crystal, space group, functional, result
C4 Li1 Sc3, Immm, "PBEsol, harmonic", edge ratio ν_high/ν_low of the lowest-frequency vibrational band gap calculated with PBEsol (1 if no gap opens) 1.04; PBEsol zero-point energy 77.7 meV atom⁻¹; phonon entropy at 298 K calculated with the PBEsol functional 121.6 J/(mol K); PBEsol harmonic phonon heat capacity C_V at 298 K 144.8 J/(mol K)
Tm2CuNiO6, R3, "PBEsol, harmonic", edge ratio ν_high/ν_low of the lowest-frequency vibrational band gap calculated with PBEsol (1 if no gap opens) 1.14; PBEsol zero-point energy 60.4 meV atom⁻¹; phonon entropy at 298 K calculated with the PBEsol functional 218 J/(mol K)
AlB2-type ScB2, P6/mmm, "PBEsol, harmonic", edge ratio ν_high/ν_low of the lowest-frequency vibrational band gap calculated with PBEsol (1 if no gap opens) 1; PBEsol zero-point energy 91.5 meV atom⁻¹; phonon entropy at 298 K calculated with the PBEsol functional 33.0 J/(mol K)
H6 Li1 Mn1 Ti1, F-43m, "PBEsol, harmonic", edge ratio ν_high/ν_low of the lowest-frequency vibrational band gap calculated with PBEsol (1 if no gap opens) 1.11; PBEsol zero-point energy 153.9 meV atom⁻¹; phonon entropy at 298 K calculated with the PBEsol functional 76.5 J/(mol K); PBEsol harmonic phonon heat capacity C_V at 298 K 103.5 J/(mol K)